Simulation summary

Task: estimate the r²SCAN result for ScGeNO2 (space group No. 74).
Answer: unit cell volume (Z = 4) 201.0 Å³

Q: What does r²SCAN give for Ag2B2SeTe3 (space group C2)?
A: The volume of the conventional unit cell (16 atoms) is 366.0 Å³.

Q: What does rev-vdW-DF2 give for K2CuTeCl2 (space group No. 129)?
A: The unit cell volume is 359.6 Å³, the number of formula units Z is 2 and the volume per atom is 29.97 Å³.

Q: What does GGA-PBE give for In2GaAlP4 (space group Pmm2)?
A: The unit cell volume is 187.9 Å³ and the number of formula units Z is 1.